Compound	Space group	Method	E_form [eV/atom]
Sc6Ir5Al	Immm	r2SCAN meta-GGA	-1.02
rhombohedral Fe₃Nb₂Sn₂	R3m	GGA-PBEsol	-0.21